First-principles data

r²SCAN+rVV10 gives monoclinic Cs₂PuO₂Br₄ (P2₁/c) a nearest neighbours (Pu–O) of 1.74 Å, a nearest neighbours (Pu–Br) of 2.81 Å and a nearest neighbours (Cs–O) of 3.26 Å.
r²SCAN and r²SCAN+rVV10 predicts that orthorhombic Ba₂SnS₄ (Ama2) (remark: signs depend on the cell's orientation) has a Pockels coefficient (r42) of 2.89 pm/V, a Pockels coefficient (r13) of -2.79 pm/V, a Pockels coefficient (r23) of 2.68 pm/V, a Pockels coefficient (r51) of -2.19 pm/V and a Pockels coefficient (r33) of 1.58 pm/V.
r²SCAN + spin-orbit coupling gives monoclinic C₅H₁₄AsNO₄ (P2₁) a valence spin splitting of 0.00 meV and a conduction spin splitting of 0.00 meV.
r2SCAN gives monoclinic YBiO₄ (P2/c) an energy above hull of 0.0 meV/atom, a cohesive energy of 5.17 eV/atom, a density of 7.62 g/cm³ and a formation energy with spin-orbit coupling of -2.134 eV/atom.
rSCAN predicts that Ta2WTi (Fm-3m) (on the lattice of Ta2WRu) has a density of states within about 0.2 eV of the Fermi level of 1.335 states/eV per atom.
r2SCAN predicts that monoclinic SrPtAs₂O₅ (P2₁/c) has a magnetic moment of 0.00 μB per atom.
r2SCAN gives cubic K₃SeF (Pm3̄m) (same cell size and shape as K₃TeF) an elastic constant C44 of 10.49 GPa, a Poisson's ratio (Hill average) of 0.191, a longitudinal speed of sound in a polycrystal of 3.706 km/s, a transverse speed of sound in a polycrystal of 2.291 km/s and an elastic Debye temperature of 244.7 K.
r2SCAN gives monoclinic Ca₂ScHfAs₄ (P2/m) a permittivity at 633 nm (ε1) of 4.2 and a permittivity at 633 nm (ε2) of 10.
r2SCAN predicts that cubic La₄Pd₁₂Ag (Im3̄m) has a mean Bader basin volume (La) of 19.6 Å³, a mean Bader basin volume (Pd) of 19.0 Å³ and a mean Bader basin volume (Ag) of 18.0 Å³.
r2SCAN gives monoclinic Hf₅Ta₂C₇ (C2/m) a lattice constant a of 5.611 Å, a lattice constant b of 3.238 Å and a lattice constant c of 18.66 Å.
r²SCAN+rVV10 gives monoclinic C₁₂H₈Cl₂N₄Ni (P2₁/c) a bulk modulus of 13 GPa.
r2SCAN predicts that trigonal SrAu₂Ga₂Sn (P3̄m1) has a colour CIELAB (L*) of 89, a colour CIELAB (a*) of 1, a colour CIELAB (b*) of 5 and a colour CIELAB (C*) of 5.
PBEsol gives tetragonal La₃Cu (P4/mmm) a resistivity times mean free path, ρλ (in the basal plane) of 9.914 10⁻¹⁶ Ω m² and a resistivity times mean free path, ρλ (along c) of 14.35 10⁻¹⁶ Ω m².
r²SCAN+rVV10 gives orthorhombic NdBi₂ (Cmce) a bulk modulus of 57 GPa.
HSE06 predicts that triclinic C₁₂H₁₂CuN₈ (P1̄) has a computed band gap of 2.70 eV.
r²SCAN+rVV10 gives monoclinic In₂TeSe₄ (C2/m) a computed band gap of 0.90 eV.